orthorhombic Ge2ON2 in Imm2 was studied in r²SCAN, where its bulk over shear modulus equals 1.43, its longitudinal sound speed equals 5.99 km/s, its transverse sound speed equals 3.60 km/s, its mean sound speed equals 3.98 km/s, its Debye temperature equals 494 K and its minimum lattice thermal conductivity equals 1.3 W/(m K).